- BaCuGe (space group No. 187): r2SCAN net moment 0.00 μB/formula unit
- As$_2$O$_5$PtSr (space group No. 62): r²SCAN+rVV10 net moment 0.00 μB/formula unit
- Cu$_5$Nd$_4$O$_{11}$ (space group No. 12): r²SCAN+U (remark: 4f moments left out) net moment 0.00 μB/formula unit
- CoCu (space group No. 51): r²SCAN+SOC (remark: another spin order may be lower) net moment 1.85 μB/formula unit
- ClCo$_2$F$_3$ (space group No. 2): r²SCAN+U+rVV10 net moment 1.5 μB/formula unit
- D022 Pt$_3$V: r2SCAN (remark: other calculations of this phase find no net moment) net moment 1.06 μB/formula unit
- O$_3$PdSr$_2$ (space group No. 71): r²SCAN+rVV10 net moment 0.00 μB/formula unit
- VMo7 (space group P4/mmm): r2SCAN net moment 0.00 μB/formula unit
- CeS (space group Fm-3m): r²SCANh (remark: in its own antiferromagnetic order) net moment 0.00 μB/formula unit
- CdF$_6$Pt (space group No. 148): r2SCAN net moment 0.00 μB/formula unit
- ISTl$_3$ (space group No. 129): rev-vdW-DF2 net moment 0.00 μB/formula unit
- BBe$_3$Tc$_2$ (space group No. 194): r2SCAN net moment 0.00 μB/formula unit
- Sc4CoZnGa2 (space group R-3m): PBEsol (remark: another spin order may be lower) net moment 0.54 μB/formula unit
- Cu$_3$In$_2$O$_{16}$P$_4$ (space group No. 14): r2SCAN net moment 0.00 μB/formula unit
- ferrous pyrophosphate (space group No. 12): PBE0 (remark: other calculations of this phase find no net moment) net moment 8.00 μB/formula unit
- B$_2$CNi$_2$U (space group No. 139): r2SCAN net moment 0.00 μB/formula unit
- Zr3AlO (space group Cmcm): r²SCAN+rVV10 net moment 0.00 μB/formula unit
- Ga$_2$PSb (space group No. 122): r2SCAN net moment 0.00 μB/formula unit
- Mn3GaN3 (space group Cm): r2SCAN net moment 0.00 μB/formula unit
- C$_4$H$_{12}$Br$_4$CuN$_2$ (space group No. 15): MS0 (remark: other calculations of this phase find no net moment) net moment 1.00 μB/formula unit
- Sr2YCoO5 (space group Cc): r²SCAN+U net moment 0.00 μB/formula unit
- IrNa$_4$O$_6$Ru (space group No. 5): PBEsol (remark: another spin order may be lower) net moment 2.99 μB/formula unit
- MnNbPb$_2$Si$_2$ (space group No. 12): PBE (remark: another spin order may be lower) net moment 3.34 μB/formula unit
- Li$_3$NiO$_4$ (space group No. 92): r²SCAN+U net moment 1.00 μB/formula unit
- BaLa$_2$O$_4$ (space group No. 227): r2SCAN net moment 0.00 μB/formula unit
- H$_6$Na$_2$O$_6$Zr (space group No. 146): r²SCAN+rVV10 net moment 0.00 μB/formula unit
- Ag$_2$HgSe$_4$Si (space group No. 7): r²SCAN+rVV10 net moment 0.00 μB/formula unit
- Ba$_3$Cd$_2$Sb$_2$Te$_2$ (space group No. 164): r²SCAN+rVV10 net moment 0.00 μB/formula unit
- GaLa$_2$Pd$_2$ (space group No. 71): r2SCAN net moment 0.00 μB/formula unit
- Pt$_5$Si$_4$ (space group No. 11): LDA net moment 0.00 μB/formula unit
- F$_6$MgV$_2$ (space group No. 12): HSE06+D3(BJ) (remark: not the ground state) net moment 6.00 μB/formula unit
- Tl2MnI6O18 (space group R-3): PBE+U (remark: another spin order may be lower) net moment 3.00 μB/formula unit